First-principles data

formula & space group & method & result \\
\hline
Ba3NI3 & C2/m & r²SCAN+rVV10 & conventional cell volume (Z = 4) 1126 Å³; volume per atom 40.20 Å³ \\
W$_{2}$Ru$_{7}$Co$_{3}$ & Pm, no. 6 & DFT-PBEsol & conventional cell volume 155.2 Å³; number of formula units Z 1 \\
Pb$_{2}$Rh & I4/mcm, no. 140 & DFT-r2SCAN & conventional cell volume (12 atoms) 266.9 Å³ \\
LaAuAsH & P3m1, no. 156 & DFT-r2SCAN & conventional cell volume (4 atoms) 75.21 Å³; volume per atom 18.80 Å³ \\
Ca$_{2}$HfZrP$_{4}$ & P2/m, no. 10 & PET-MAD-S 1.6 (machine-learned potential) & conventional cell volume (8 atoms) 169.0 Å³ \\
MgCdSi$_{2}$P$_{4}$ & I$\bar{4}$, no. 82 & PET-MAD-S 1.6 (machine-learned potential) & conventional cell volume 337.7 Å³; number of formula units Z 2 \\
Na$_{2}$Li$_{2}$ZrO$_{4}$ & C2/m, no. 12 & DFT-r2SCAN & conventional cell volume (Z = 2) 216.1 Å³ \\
TiAgCuAl & F$\bar{4}$3m, no. 216 & SCAN & conventional cell volume 235.8 Å³; number of atoms in the cell 16; volume per atom 14.73 Å³ \\
Sc$_{2}$CoSi$_{2}$ & C2/m, no. 12 & DFT-r2SCAN & conventional cell volume 320.8 Å³; number of formula units Z 4; volume per atom 16.04 Å³ \\
AcMnOTe2 & C2/m & DFT-r2SCAN & conventional cell volume (20 atoms) 489.4 Å³ \\
rock-salt LiCl & Fm-3m & SevenNet-l3i5 (machine-learned potential) & conventional cell volume 137.2 Å³; number of formula units Z 4 \\
Sc2PdSi & Pmmn & DFT-r2SCAN & conventional cell volume 148.9 Å³; number of formula units Z 2; volume per atom 18.61 Å³ \\